DFT results

Crystal	Symmetry	Case	Theory	Remark	Result
YTiCl6	Fm-3m	-	LDA	-	DOS within ~0.2 eV of EF 0.674 states/eV per atom; spin polarization P close to the Fermi level 99.59 %; maximum spin magnetic moment on a single atom 0.751 μ_B
Ta4MoSe10	Cm	-	r2SCAN+rVV10	-	average QTAIM charge of Ta 1.66 e; average QTAIM charge of Mo 0.97 e; average QTAIM charge of Se -0.76 e
RbHgI3	Pnma	-	r2SCAN+rVV10	-	calculated band gap 1.9 eV
NaSr2AcTeSe3	Pm	-	MACE-MPA-0 (machine-learned potential)	-	isotropic aggregate VS 2.122 km s⁻¹; θD from elastic constants 219.7 K
cubic antiperovskite La3AlN	-	-	PBEsol	-	min. optical phonon freq. at Γ (imag. as negative) 73.73 1/cm
CaPt2Cu3	P6/mmm	-	r2SCAN	-	resistivity–mean free path product along the worst axis 14.0 ×10⁻¹⁶ Ω m²
ZrSi2	C2/c	-	OFR2	-	DOS within ~0.4 eV of EF 0.266 states/eV per atom
Cu2Se3O6	P-1	-	r2SCAN+rVV10	-	calculated band gap 0.3 eV
alpha-K2Hg3Sn2S8	-	-	r2SCAN+rVV10	-	principal component of the electric field gradient at the potassium site -0.57 ×10²¹ V/m²; EFG asymmetry (K) 0.74; magnitude of CQ(K) 0.828 MHz; highest K NQR frequency 0.450 MHz; principal component of the electric field gradient at the tin site -5.86 ×10²¹ V/m²; EFG asymmetry (Sn) 0.88
MgCoBO4	Pnma	Co on Mg's site, in the growth that favours it most	r2SCAN with HSE06 band edges	-	defect formation energy of the +1 charge state for EF at the valence band edge -1.73 eV; defect formation energy of the -1 charge state for EF at the valence band edge 5.00 eV
FeNi6	R-3	-	PBEsol+DMFT	-	largest persistent d-electron local moment in the paramagnet 2.538 μ_B; instantaneous d-shell moment (maximum over sites) 2.764 μ_B
AgMnAlTe3	Cm	-	PBEsol+SOC	not the ground state	total magnetic moment per atom 0.8 Bohr magnetons per atom
SrV0.25Ru0.75O3	Pm-3m	random alloy	r2SCAN+U	-	alloy mixing energy E_mix -18.4 meV atom⁻¹; regular-solution coefficient of the mixing energy -0.491 eV per shared site; net spin moment ms 0.35 Bohr magnetons per atom; mass density 6.22 g/cm³; relative volume of mixing ΔV_mix/V_Vegard -0.2 %
BaAs2	C2/c	-	HSE06	without LO-TO splitting	highest-frequency Γ mode without LO–TO splitting 143 1/cm
Li2O2	C2/m	neutral Li vacancy, Li-rich	r2SCAN	-	unrelaxed formation energy E_f 4.42 eV; change in total magnetic moment 1 μ_B
half-Heusler ScNiSb	F-43m	Te on Sb's site	r2SCAN with HSE06 band edges	-	charge-state transition level (0/1+) referenced to the VBM 0.37 eV; donor ionization energy (0/1+) 0.03 eV